DFT results

GGA-PBEsol run on NdGeBi (space group No. 63) finished: density of states within about 0.2 eV of the Fermi level = 1.786 states/eV per atom, spin polarisation near the Fermi level = 79.26 %, largest spin moment on one atom = 3.059 μB
r²SCAN+U run on Cs₄K₂CuSi₂O₈ (space group No. 136) finished: field gradient Vzz (Cs) = 12.2 ×10²¹ V/m², field gradient's asymmetry (Cs) = 0.11, quadrupole coupling size (Cs) = 1.01 MHz, highest NQR line (Cs) = 0.216 MHz, field gradient Vzz (K) = -2.01 ×10²¹ V/m², field gradient's asymmetry (K) = 0.31